formula; symmetry; method; result
Rh3Fe2Si; Cmmm, no. 65; r²SCAN + SOC; "magnetic anisotropy field 0.20 T; magnetic hardness parameter 0.28; bound on the energy product 157 kJ/m³; spin magnetisation 1.21 T"
CdAg4Si2S7; Cc, no. 9; r²SCAN + SOC; r2SCAN gap with the coupling 1.70 eV